Simulation summary

compound & symmetry & method & result \\
\hline
tetragonal Nb3Si & - & r²SCAN & one-dimensional rms displacement of Nb atoms at 298 K 0.064 Å; one-dimensional rms displacement of Si atoms at 298 K 0.067 Å \\
LaRh(BO3)2 & R-3, rhombohedral & r²SCAN & one-dimensional rms displacement of La atoms at 298 K 0.087 Å; one-dimensional rms displacement of Rh atoms at 298 K 0.064 Å; one-dimensional rms displacement of B atoms at 298 K 0.078 Å; one-dimensional rms displacement of O atoms at 298 K 0.096 Å \\
DyNiP & P63/mmc, hexagonal & r²SCAN & one-dimensional rms displacement of Dy atoms at 298 K 0.072 Å; one-dimensional rms displacement of Ni atoms at 298 K 0.076 Å; one-dimensional rms displacement of P atoms at 298 K 0.071 Å \\
ramsdellite TiO2 & Pnma & r²SCAN & one-dimensional rms displacement of Ti atoms at 298 K 0.077 Å; one-dimensional rms displacement of O atoms at 298 K 0.076 Å \\
purple plague (AuAl2) & Fm-3m & r²SCAN & one-dimensional rms displacement of Au atoms at 298 K 0.077 Å; one-dimensional rms displacement of Al atoms at 298 K 0.085 Å \\
Sr2PdPtO6 & R-3, rhombohedral & r²SCAN & one-dimensional rms displacement of Sr atoms at 298 K 0.082 Å; one-dimensional rms displacement of Pd atoms at 298 K 0.056 Å; one-dimensional rms displacement of Pt atoms at 298 K 0.055 Å; one-dimensional rms displacement of O atoms at 298 K 0.129 Å \\
ordered In0.5Al0.5N & Pna21, orthorhombic & r²SCAN & one-dimensional rms displacement of In atoms at 298 K 0.065 Å; one-dimensional rms displacement of Al atoms at 298 K 0.060 Å; one-dimensional rms displacement of N atoms at 298 K 0.066 Å \\
aluminum iodate & P63, hexagonal & r²SCAN & one-dimensional rms displacement of Al atoms at 298 K 0.084 Å; one-dimensional rms displacement of I atoms at 298 K 0.086 Å; one-dimensional rms displacement of O atoms at 298 K 0.109 Å \\
MoSiP3O11 & R-3c, rhombohedral & r2SCAN+U & one-dimensional rms displacement of Mo atoms at 298 K 0.070 Å; one-dimensional rms displacement of Si atoms at 298 K 0.076 Å; one-dimensional rms displacement of P atoms at 298 K 0.077 Å; one-dimensional rms displacement of O atoms at 298 K 0.103 Å \\
Na4LiCe3Se8 & R-3m, rhombohedral & r2SCAN+rVV10 & one-dimensional rms displacement of Na atoms at 298 K 0.145 Å; one-dimensional rms displacement of Li atoms at 298 K 0.223 Å; one-dimensional rms displacement of Ce atoms at 298 K 0.097 Å; one-dimensional rms displacement of Se atoms at 298 K 0.114 Å \\
CsBaVS4 & Pnma, orthorhombic & r2SCAN+rVV10 & one-dimensional rms displacement of Cs atoms at 298 K 0.158 Å; one-dimensional rms displacement of Ba atoms at 298 K 0.127 Å; one-dimensional rms displacement of V atoms at 298 K 0.112 Å; one-dimensional rms displacement of S atoms at 298 K 0.140 Å \\
AgAlSeS & I212121, orthorhombic & r²SCAN & one-dimensional rms displacement of Ag atoms at 298 K 0.178 Å; one-dimensional rms displacement of Al atoms at 298 K 0.107 Å; one-dimensional rms displacement of Se atoms at 298 K 0.119 Å; one-dimensional rms displacement of S atoms at 298 K 0.115 Å \\